Simulation summary

Formula; Space group; Method; Cell volume V [Å³]; Number of atoms in the cell
MgBaSbF; P4/nmm, No. 129; r²SCAN; 208.7; 8